{"formula": "cubic ZnSrBaGe", "sg": "F-43m", "xc": "r2SCAN meta-GGA", "imaginary dielectric function ε2 (interband only) at 0.5 eV": 105, "imaginary dielectric function ε2 (interband only) at 0.75 eV": 54, "imaginary dielectric function ε2 (interband only) at 1 eV": 26, "imaginary dielectric function ε2 (interband only) at 1.25 eV": 39, "imaginary dielectric function ε2 (interband only) at 1.5 eV": 19, "imaginary dielectric function ε2 (interband only) at 2 eV": 17}
{"formula": "tetragonal PuLiOTe", "sg": "P4/nmm", "xc": "r2SCAN meta-GGA", "in-plane electron effective mass m*ab [m_e]": 2.7, "me* along c [m_e]": 31}
{"formula": "triclinic Mn21Cr2C6", "sg": "P1", "xc": "r2SCAN meta-GGA", "shear modulus [GPa]": 98.4, "E [GPa]": 235, "Poisson ratio": 0.19, "mass density [g cm⁻³]": 7.19, "bulk modulus under hydrostatic loading [GPa]": 127, "universal anisotropy factor AU": 0.04}
{"formula": "La3GeS6", "sg": "Cmc21", "xc": "r2SCAN+rVV10", "EFG Vzz (Ge) [×10²¹ V/m²]": 3.01, "germanium electric field gradient (EFG) asymmetry parameter": 0.04, "Ge quadrupolar coupling magnitude [MHz]": 14.3, "maximum germanium nuclear quadrupole resonance (NQR) frequency [MHz]": 2.38}